Crystal & Symmetry & System & Theory & Seebeck coefficient at 900 K (doping 1e+18 per cm³) [μV/K] & Seebeck coefficient at 900 K (doping 1e+19 per cm³) [μV/K] & Seebeck coefficient at 900 K (doping 1e+20 per cm³) [μV/K] & Seebeck coefficient at 900 K (doping 1e+21 per cm³) [μV/K] \\
\hline
BaCa$_{3}$Si$_{10}$O$_{6}$N$_{12}$ & P1 & mobile holes (h⁺) & r2SCAN + SOC & 722 & 524 & 326 & 135 \\
LaMoN3 & C2/c & holes & r2SCAN + SOC & 839 & 641 & 443 & 246 \\